First-principles data

## Sc$_{2}$RuSi$_{2}$ [P4/mbm]
r²SCAN results
L* (CIELAB colour): 74
a* (CIELAB colour): 2
CIE b*: -4
C*: 4

## RhIrP [F$\bar{4}$3m]
r²SCAN results
L* (CIELAB colour): 74
a* (CIELAB colour): 1
CIE b*: -5
C*: 5

## SrCa$_{2}$Cu$_{2}$ [Cmc2$_{1}$]
r2SCAN+rVV10 results
L* (CIELAB colour): 86
a* (CIELAB colour): -1
CIE b*: 9
C*: 9

## Y2InC [R-3m]
r²SCAN results
L* (CIELAB colour): 73
a* (CIELAB colour): -1
CIE b*: 5
C*: 5

## ZrAuGe2 [P4/nmm]
r²SCAN results
L* (CIELAB colour): 81
a* (CIELAB colour): 2
CIE b*: -1
C*: 2

## Ti3MnRu2 [P4/mmm]
r²SCAN results
L* (CIELAB colour): 79
a* (CIELAB colour): 1
CIE b*: 1
C*: 2

## HfPt5Zn2 [I4/mmm]
r²SCAN results
L* (CIELAB colour): 77
a* (CIELAB colour): 1
CIE b*: -7
C*: 7

## TaNi$_{9}$Ga$_{2}$ [P4/mmm]
r²SCAN results
L* (CIELAB colour): 83
a* (CIELAB colour): 2
CIE b*: 4
C*: 5